DFT results

Formula  Space group  Method  Remark  Result
Ca2AlO3I  P4/nmm  DFT-r2SCAN  -  total magnetic moment 0.00 μB per formula unit
CrMo$_{4}$Ni  P3m1  DFT-r2SCAN  doubtful: the run may have ended in a false, metastable or unconverged electronic or spin state  magnetic moment per formula unit 0.00 μB
Fe$_{2}$CuGe  I4/mmm  DFT-r2SCAN  -  magnetic moment 0.00 μB per formula unit
Rh4Pd6ZnSi5  Pm  DFT-r2SCAN  -  magnetic moment per formula unit 0.00 μB